First-principles data

LaYAl2 (Imm2, No. 44) by r2SCAN → spectral extent of optical hyperbolicity 0.00 eV, interband ε_2 averaged over 800–2500 nm 35
Y8MgNi2Al (Imm2, No. 44) by r2SCAN → modulus of elasticity in shear 24.1 GPa, E 63.3 GPa, Poisson's ratio (μ) 0.31, ρ 4.69 g/cm3, K 56.1 GPa, universal elastic anisotropy (A_U) 0.04